Calculated properties

Formula; Space group; Functional; Magnetic moment [Bohr magnetons per atom]
Sc₂ZrRu₃Ge₃; Amm2, No. 38; r²SCAN; 0.0
Pd₂AgSe; Cmcm, No. 63; r²SCAN; 0.0
YMg₆Zr; P4/mmm, No. 123; r²SCAN; 0.0
La₃BiO₆; R3̄, No. 148; r²SCAN; 0.0
Rb₄CaNp₃O₁₂; Im3̄m, No. 229; r²SCAN; 0.0
MoCoSi; F4̄3m, No. 216; GGA-PBEsol; 0.2
NbMo5; Cmmm; r²SCAN; 0.0